PET-MAD-S 1.6 (machine-learned potential) gives Au8Zn2Mg in C2/m, no. 12 a lowest optical phonon at the zone centre (negative if imaginary) of 34.91 cm⁻¹. MACE-MPA-0 (machine-learned potential) gives LaAg2Al2 in I4/mmm, no. 139 a lowest optical phonon at the zone centre (negative if imaginary) of 64.91 cm⁻¹.